First-principles data

## Na2V3O7 (space group C2/m)
r²SCAN results
volume of the unit cell (Z = 2): 241.9 Å³

## YSc2S2 (space group R-3m)
r²SCAN results
volume of the unit cell (hexagonal axes, 15 atoms): 316.8 Å³

## VCuI2F (space group P2/m)
r²SCAN results
volume of the unit cell: 121.1 Å³
number of formula units Z: 1
volume per atom: 24.22 Å³

## Ga3AlAs2Bi2 (space group Cmm2)
r²SCAN results
volume of the unit cell: 434.6 Å³
number of atoms in the cell: 16

## BaCO3 (space group R3m)
HSE06 results
volume of the unit cell (hexagonal axes, 15 atoms): 229.0 Å³

## CoPt2NiAl4 (space group Pmmm)
rVV10 results
volume of the unit cell (Z = 1): 108.2 Å³

## MnV3Cr3Ru (space group Pmmm)
HSE06 results
remark: doubtful: a missing or small moment may come from starting with too little spin, or none
volume of the unit cell: 95.52 Å³
number of atoms in the cell: 8

## HgIF (space group P4/nmm)
r²SCAN+D3 results
volume of the unit cell (Z = 2): 137.3 Å³
volume per atom: 22.88 Å³